Computed values

With r2SCAN meta-GGA, we obtain for monoclinic LiCa₂SiN₃ in P2₁/c, #14 a vibrational free energy at 50 K of 75 meV per atom, a vibrational free energy at 100 K of 74 meV per atom, a vibrational free energy at 200 K of 67 meV per atom, a vibrational free energy at 298 K of 53 meV per atom, a vibrational free energy at 600 K of -24 meV per atom and a vibrational free energy at 1000 K of -181 meV per atom.

With r2SCAN+U, we obtain for monoclinic Ba₂CoTiO₆ in C2/m, #12 a vibrational free energy at 50 K of 57 meV per atom, a vibrational free energy at 100 K of 55 meV per atom, a vibrational free energy at 200 K of 44 meV per atom, a vibrational free energy at 298 K of 24 meV per atom, a vibrational free energy at 600 K of -74 meV per atom and a vibrational free energy at 1000 K of -261 meV per atom.

With r2SCAN meta-GGA, we obtain for hexagonal WNiP₂ in P6₃/mmc, #194 a vibrational free energy at 50 K of 48 meV per atom, a vibrational free energy at 100 K of 46 meV per atom, a vibrational free energy at 200 K of 34 meV per atom, a vibrational free energy at 298 K of 14 meV per atom, a vibrational free energy at 600 K of -90 meV per atom and a vibrational free energy at 1000 K of -285 meV per atom.

With r2SCAN+U, we obtain for tetragonal FeTa₂O₆ in P4₂/mnm, #136 a vibrational free energy at 50 K of 66 meV per atom, a vibrational free energy at 100 K of 65 meV per atom, a vibrational free energy at 200 K of 55 meV per atom, a vibrational free energy at 298 K of 38 meV per atom, a vibrational free energy at 600 K of -50 meV per atom and a vibrational free energy at 1000 K of -221 meV per atom.

With r2SCAN+rVV10, we obtain for AgInGeTe4 in I-4 a vibrational free energy at 50 K of 19 meV per atom, a vibrational free energy at 100 K of 11 meV per atom, a vibrational free energy at 200 K of -19 meV per atom, a vibrational free energy at 298 K of -60 meV per atom, a vibrational free energy at 600 K of -231 meV per atom and a vibrational free energy at 1000 K of -518 meV per atom.

With r2SCAN meta-GGA, we obtain for orthorhombic CaPdP₂O₇ in Imma, #74 a vibrational free energy at 50 K of 90 meV per atom, a vibrational free energy at 100 K of 89 meV per atom, a vibrational free energy at 200 K of 81 meV per atom, a vibrational free energy at 298 K of 66 meV per atom, a vibrational free energy at 600 K of -9 meV per atom and a vibrational free energy at 1000 K of -160 meV per atom.

With r2SCAN+rVV10, we obtain for KHg2O2I in P6222 a vibrational free energy at 50 K of 35 meV per atom, a vibrational free energy at 100 K of 28 meV per atom, a vibrational free energy at 200 K of 1 meV per atom, a vibrational free energy at 298 K of -36 meV per atom, a vibrational free energy at 600 K of -189 meV per atom and a vibrational free energy at 1000 K of -449 meV per atom.

Calculations on monoclinic PtO₂(O₂) in C2/m, #12 with r2SCAN+rVV10 yield a vibrational free energy at 50 K of 72 meV per atom, a vibrational free energy at 100 K of 69 meV per atom, a vibrational free energy at 200 K of 54 meV per atom, a vibrational free energy at 298 K of 31 meV per atom, a vibrational free energy at 600 K of -73 meV per atom and a vibrational free energy at 1000 K of -265 meV per atom.

Calculations on orthorhombic SrIn₂Se₄ in Cccm, #66 with r2SCAN+rVV10 yield a vibrational free energy at 50 K of 22 meV per atom, a vibrational free energy at 100 K of 16 meV per atom, a vibrational free energy at 200 K of -10 meV per atom, a vibrational free energy at 298 K of -47 meV per atom, a vibrational free energy at 600 K of -206 meV per atom and a vibrational free energy at 1000 K of -477 meV per atom.

With r2SCAN meta-GGA, we obtain for spinel Y2MgS4 in Fd-3m a vibrational free energy at 50 K of 38 meV per atom, a vibrational free energy at 100 K of 35 meV per atom, a vibrational free energy at 200 K of 20 meV per atom, a vibrational free energy at 298 K of -5 meV per atom, a vibrational free energy at 600 K of -123 meV per atom and a vibrational free energy at 1000 K of -339 meV per atom.

With r2SCAN+rVV10, we obtain for tetragonal RbNaS in P4/nmm, #129 a vibrational free energy at 50 K of 25 meV per atom, a vibrational free energy at 100 K of 20 meV per atom, a vibrational free energy at 200 K of -3 meV per atom, a vibrational free energy at 298 K of -38 meV per atom, a vibrational free energy at 600 K of -187 meV per atom and a vibrational free energy at 1000 K of -445 meV per atom.

Calculations on triclinic K₂Mo₂O₇ in P-1, #2 with r2SCAN meta-GGA yield a vibrational free energy at 50 K of 65 meV per atom, a vibrational free energy at 100 K of 62 meV per atom, a vibrational free energy at 200 K of 48 meV per atom, a vibrational free energy at 298 K of 27 meV per atom, a vibrational free energy at 600 K of -75 meV per atom and a vibrational free energy at 1000 K of -265 meV per atom.

Calculations on hexagonal BaCa₂In₆O₁₂ in P-6, #174 with r2SCAN meta-GGA yield a vibrational free energy at 50 K of 56 meV per atom, a vibrational free energy at 100 K of 54 meV per atom, a vibrational free energy at 200 K of 44 meV per atom, a vibrational free energy at 298 K of 25 meV per atom, a vibrational free energy at 600 K of -70 meV per atom and a vibrational free energy at 1000 K of -254 meV per atom.

With r2SCAN+rVV10, we obtain for 2H-MoS2 in P63/mmc a vibrational free energy at 50 K of 55 meV per atom, a vibrational free energy at 100 K of 53 meV per atom, a vibrational free energy at 200 K of 44 meV per atom, a vibrational free energy at 298 K of 27 meV per atom, a vibrational free energy at 600 K of -65 meV per atom and a vibrational free energy at 1000 K of -244 meV per atom.

Calculations on monoclinic CoTeSe₂ in P2₁/m, #11 with r2SCAN+rVV10 yield a vibrational free energy at 50 K of 27 meV per atom, a vibrational free energy at 100 K of 21 meV per atom, a vibrational free energy at 200 K of -2 meV per atom, a vibrational free energy at 298 K of -36 meV per atom, a vibrational free energy at 600 K of -185 meV per atom and a vibrational free energy at 1000 K of -441 meV per atom.

Calculations on monoclinic Bi₂CoMnO₆ in C2/c, #15 with r2SCAN+U yield a vibrational free energy at 50 K of 57 meV per atom, a vibrational free energy at 100 K of 55 meV per atom, a vibrational free energy at 200 K of 43 meV per atom, a vibrational free energy at 298 K of 24 meV per atom, a vibrational free energy at 600 K of -74 meV per atom and a vibrational free energy at 1000 K of -260 meV per atom.